Simulation summary

Within DFT-PBE, rhombohedral Ce1 Pt5 Sb1 (space group No. 148) is found to have a magnetic moment of 0.00 μB/formula unit.
Within r2SCAN0, orthorhombic Ca1 O4 Sc2 (space group No. 62) is found to have a magnetic moment per formula unit of 0.00 μB.
Within r2SCAN+rVV10, rhombohedral Bi2 Te3 Y4 (space group No. 166) is found to have a magnetic moment per formula unit of 0.00 μB.
Within DFT (r2SCAN), Y2TeO6 (space group P321) is found to have a total spin moment of 0.00 μB/formula unit.